DFT results

Calculations on CsAu₃Te₃ (cesium gold telluride) (space group Pm-3n) with r²SCAN+rVV10 yield a cell volume of 451.6 Å³ and a number of formula units Z of 2.

With PBE+D3(BJ), we obtain for Nb3MoS3Se2Te3 (space group Pm) a cell volume V (12 atoms) of 255.1 Å³ and a volume per atom of 21.26 Å³.

Calculations on RbCsAg₄P₂ (rubidium cesium silver phosphide) (space group I-4m2) with DFT (r2SCAN) yield a unit cell volume of 515.2 Å³, a number of formula units Z of 2 and a volume per atom of 32.20 Å³.

Calculations on SnSi₂O₆ (space group C2/c) with DFT (r2SCAN) yield a cell volume V of 436.7 Å³ and a number of formula units Z of 4.

With r²SCAN+rVV10, we obtain for Cs3SbSe3 (space group P213) a unit cell volume (Z = 4) of 1172 Å³ and a volume per atom of 41.85 Å³.

Calculations on CaY₂HfO₆ (calcium yttrium hafnium oxide) (space group R3) with hybrid DFT (HSE06) yield a conventional cell volume (hexagonal axes) of 418.5 Å³, a number of atoms in the cell of 30 and a volume per atom of 13.95 Å³.

With HISS+SOC, we obtain for CsKAg2O4 (space group C2) a unit cell volume (16 atoms) of 371.8 Å³.

With LDA+U, we obtain for zirconia (space group Pbcn) (remark: doubtful: it relaxed to a cell whose proportions differ from the given one's by over 8%) a unit cell volume of 130.5 Å³ and a number of formula units Z of 4.

With DFT-PBEsol, we obtain for Ta₃WB₄ (tantalum tungsten boride) (space group P-1) a volume of the conventional unit cell of 173.7 Å³ and a number of formula units Z of 2.

With DFT (r2SCAN), we obtain for LiLuAl₂ intermetallic (space group F-43m) a conventional cell volume (16 atoms) of 286.9 Å³ and a volume per atom of 17.93 Å³.

With SevenNet-l3i5 (machine-learned potential), we obtain for KBC (space group P6₃/mmc) a unit-cell volume of 70.36 Å³ and a number of formula units Z of 2.

Calculations on Ti₈C₂N₃ (space group C2/m) with CHGNet 0.3.0 (machine-learned potential) yield a volume of the unit cell of 309.7 Å³ and a number of atoms in the cell of 26.